Computed values

According to r2SCAN+rVV10 with HSE06 band edges, Zr replacing La in LaMg3Bi3 in No. 148 (remark: further charges may be stable) has a number of unpaired electrons (q = +1) of 0.00, a number of unpaired electrons (q = 0) of 1 and a number of unpaired electrons (q = -1) of 2.
At the r2SCAN with HSE06 band edges level, F on Te's site in Sr2TeF2 in I4/mmm shows a number of unpaired electrons (q = +1) of 0.00, a number of unpaired electrons (q = 0) of 1 and a number of unpaired electrons (q = -1) of 0.00.
According to r2SCAN with HSE06 band edges, La replacing Sr in BaSr3F8 in No. 221 (remark: further charges may be stable) has a number of unpaired electrons (q = +1) of 0.00 and a number of unpaired electrons (q = 0) of 1.
According to r2SCAN with HSE06 band edges, antisite Ta on the Ca sublattice in Ca4Ta2O9 in No. 14 (site 2d at 0.5 0 0.5) (remark: further charges may be stable) has a number of unpaired electrons (q = +3) of 0.00, a number of unpaired electrons (q = +2) of 1, a number of unpaired electrons (q = +1) of 2 and a number of unpaired electrons (q = 0) of 3.
At the r2SCAN with HSE06 band edges level, antisite Ba on the In sublattice in BaIn2O4 in No. 11 (site 2e at 0.35 0.25 0.87) shows a number of unpaired electrons (q = +2) of 1, a number of unpaired electrons (q = 0) of 1 and a number of unpaired electrons (q = -1) of 0.00.
At the r2SCAN+rVV10 with HSE06 band edges level, a Ga monovacancy in beta-gallium(II) sulfide in No. 194 (remark: further charges may be stable) shows a number of unpaired electrons (q = 0) of 1, a number of unpaired electrons (q = -1) of 0.00 and a number of unpaired electrons (q = -3) of 0.00.
According to r2SCAN+rVV10 with HSE06 band edges, interstitial Fe in zinc-blende InSb in F-43m (remark: further charges may be stable) has a number of unpaired electrons (q = +2) of 4 and a number of unpaired electrons (q = +1) of 3.
According to r2SCAN+rVV10 with HSE06 band edges, N replacing S in AgCd2InS4 in No. 121 has a number of unpaired electrons (q = 0) of 1 and a number of unpaired electrons (q = -1) of 0.00.